Calculated properties

According to r²SCAN, RbKS5 in Cm (at 4.5 GPa) has a d_max from Rb to its first coordination shell of 3.421 Å and a relative change in volume ΔV/V0 of -22.77 %.